{"formula": "trigonal TaMoSSe3", "sg": "#156", "xc": "HSE06+D3(BJ)", "computed band gap [eV]": 0.0}
{"formula": "orthorhombic RbNbWO6", "sg": "#74", "xc": "r2SCAN", "electrons per atom (filled shells, O 2p)": 4.9, "band centre from the valence band top (filled shells, O 2p) [eV]": -2.18}
{"formula": "CaLa5Ga6", "sg": "Cmmm", "xc": "r2SCAN", "states at the Fermi level [per eV per atom]": 0.53}
{"formula": "tetragonal La2ScPd4Al3", "sg": "#115", "xc": "r2SCAN", "electrons per atom (filled shells, Pd 4d)": 9.3, "band centre from the Fermi level (filled shells, Pd 4d) [eV]": -3.63, "electrons per atom (filled shells, Al 3p)": 2.2, "band centre from the Fermi level (filled shells, Al 3p) [eV]": -2.41}
{"formula": "orthorhombic La4Pt3Ag", "sg": "#25", "xc": "r2SCAN", "bulk modulus [GPa]": 78}
{"formula": "CuPt-ordered GaAs0.5P0.5", "case": "O substituting for P (OP), in the growth that favours it most", "xc": "r²SCAN with HSE06 band edges", "remark": "further charges may be stable", "formation energy with Fermi level at valence band top (charge +1) [eV]": 1.39, "formation energy with Fermi level at valence band top (charge 0) [eV]": 2.37, "formation energy with Fermi level at valence band top (charge -1) [eV]": 3.22}
{"formula": "BaPuF6", "sg": "Fm-3m", "xc": "r2SCAN", "nearest neighbours (Pu–F) [Å]": 2.15, "nearest neighbours (Ba–F) [Å]": 2.59}
{"formula": "cubic krypton", "sg": "#225", "case": "+3% biaxial strain in the (111) plane", "experiment": "unstrained Kr (solid, Fm-3m): exciton binding energy 1.5 eV (Frenkel exciton ground state), refractive index 1.346 (at 546.1 nm, solid at the triple point)", "xc": "HSE06+BSE", "binding energy of the lowest direct exciton [eV]": 2.089, "energy of the lowest bright exciton [eV]": 6.512, "refractive index at 589 nm with excitons": 1.464}
{"formula": "hexagonal ordered Hf0.5Zr0.5N", "sg": "#187", "xc": "LDA", "remark": "doubtful", "mean Fermi velocity [10⁵ m/s]": 4.744}
{"formula": "VO", "sg": "F-43m", "xc": "WC", "remark": "not the ground state", "net moment [μB/atom]": 1.0}
{"formula": "monoclinic hafnia", "sg": "#14", "case": "H-N pair (H_i–N_i)", "xc": "PBE0", "remark": "H_i–N_i(-2) can rearrange into a lower defect; the host may rearrange around H_i–N_i(-2); the host may rearrange around H_i–N_i(-4); H_i–N_i(-4) may not be converged; H_i–N_i can rearrange into a lower defect", "transition level above valence band (-2/-4) [eV]": 5.53}
{"formula": "orthorhombic Ni2Pt5Ga", "sg": "#55", "xc": "r2SCAN", "energy of formation [eV/atom]": -0.3}
{"formula": "CrSi2-type niobium digermanide", "xc": "r2SCAN", "interband ε2 (3 eV)": 25, "interband ε2 (5 eV)": 17}
{"formula": "orthorhombic Ca2In6Ga", "sg": "#65", "xc": "r2SCAN", "reflectance (450 nm) [%]": 74, "reflectance (550 nm) [%]": 72, "reflectance (633 nm) [%]": 74, "reflectance (650 nm) [%]": 75}
{"formula": "monoclinic Cs2Rb4Zn2O5", "sg": "#12", "xc": "r2SCAN", "distance to the next valence band [eV]": 0.02}
{"formula": "triclinic Rb2MnGeI6", "sg": "#1", "xc": "HSE06", "computed band gap [eV]": 3.1}
{"formula": "LiAg2ScF6", "sg": "P21/c", "xc": "r2SCAN", "mean Bader basin volume (Li) [Å³]": 3.0, "mean Bader basin volume (Ag) [Å³]": 18.0, "mean Bader basin volume (Sc) [Å³]": 7.9, "mean Bader basin volume (F) [Å³]": 12.8}
{"formula": "triclinic C28H24N2S2", "sg": "#2", "xc": "r²SCAN+rVV10", "gap slope with pressure [meV/GPa]": -149, "computed gap slope with log volume [eV]": 1.72, "computed least direct gap slope with log volume [eV]": 2.17, "hydrostatic bulk modulus [GPa]": 11.6}
{"formula": "tetragonal NbCuIn", "sg": "#107", "xc": "r2SCAN", "field gradient Vzz (Nb) [×10²¹ V/m²]": 6.94, "field gradient's asymmetry (Nb)": 0.00, "quadrupole coupling size (Nb) [MHz]": 53.7, "highest NQR line (Nb) [MHz]": 8.95, "field gradient Vzz (Cu) [×10²¹ V/m²]": -0.35, "field gradient's asymmetry (Cu)": 0.00}
{"formula": "Sc0.133Al0.867N", "sg": "#186", "case": "disordered solid solution", "xc": "HSE06", "computed band gap [eV]": 5.3}
{"formula": "Ag2Al2TeSe3", "sg": "C2", "xc": "r²SCAN+rVV10", "field gradient Vzz (Te) [×10²¹ V/m²]": -17.7, "field gradient's asymmetry (Te)": 0.89}
{"formula": "amorphous yttrium-oxygen (40 at.% Y and 60 at.% O)", "case": "Nb substituting for Y (NbY)", "xc": "HSE06", "remark": "this method missed its lab check; a learned potential made the glass; only 3 of 6 sites gave a value", "standard deviation over sites of the vertical level above valence band (charge +1 to 0) [eV]": 0.28}
{"formula": "Ba3Sb2P", "sg": "P-62m", "case": "holes", "xc": "HSE06 with spin–orbit coupling", "highest power factor over relaxation time (300 K) [×10¹⁰ W/(m K² s)]": 3.2, "highest power factor over relaxation time (600 K) [×10¹⁰ W/(m K² s)]": 7.8, "highest power factor over relaxation time (900 K) [×10¹⁰ W/(m K² s)]": 11}
{"formula": "orthorhombic Ag2BiSbS4", "sg": "#74", "xc": "r2SCAN", "hole mass (along c) [m_e]": 0.22, "hole mass (along b) [m_e]": 0.77, "hole mass (along a) [m_e]": 0.98}
{"formula": "trigonal Eu2Tl3In", "sg": "#156", "xc": "r2SCAN", "net moment [μB/atom]": 0.0}
{"formula": "monoclinic LaMnTeO6", "sg": "#15", "xc": "r²SCAN+U", "energy above hull [meV/atom]": 0.0, "density [g/cm³]": 5.66, "formation energy with spin-orbit coupling [eV/atom]": -2.271}
{"formula": "monoclinic Lu2CuB4O10", "sg": "#14", "xc": "r²SCAN+U", "energy above hull [meV/atom]": 0.0, "density [g/cm³]": 6.82}
{"formula": "orthorhombic RuGaAl", "sg": "#43", "xc": "HSE06", "computed band gap [eV]": 0.6}
{"formula": "triclinic C10H13Cl2N3O4", "sg": "#2", "xc": "r²SCAN+rVV10", "electrons per atom (filled shells, C 2p)": 2.5, "band centre from the valence band top (filled shells, C 2p) [eV]": -5.22, "electrons per atom (filled shells, H 1s)": 0.5, "band centre from the valence band top (filled shells, H 1s) [eV]": -6.41, "electrons per atom (filled shells, O 2p)": 4.9, "band centre from the valence band top (filled shells, O 2p) [eV]": -3.36}
{"formula": "monoclinic Sb3SeCl7", "sg": "#8", "xc": "r²SCAN+rVV10", "field gradient Vzz (Se) [×10²¹ V/m²]": 9.90, "field gradient's asymmetry (Se)": 0.46}
{"formula": "TlIn3S5", "sg": "C2/m", "case": "holes", "xc": "HSE06 with spin–orbit coupling", "Seebeck coefficient at 600 K (doping 1e+18 per cm³) [μV/K]": 679, "Seebeck coefficient at 600 K (doping 1e+19 per cm³) [μV/K]": 481, "Seebeck coefficient at 600 K (doping 1e+20 per cm³) [μV/K]": 284, "Seebeck coefficient at 600 K (doping 1e+21 per cm³) [μV/K]": 117}
{"formula": "chalcopyrite copper gallium selenide", "sg": "#122", "experiment": "Debye temperature 262 K (extrapolated to 0 K)", "xc": "PBE+D3", "longitudinal speed of sound [km/s]": 4.39, "transverse speed of sound [km/s]": 2.30, "Debye temperature [K]": 271}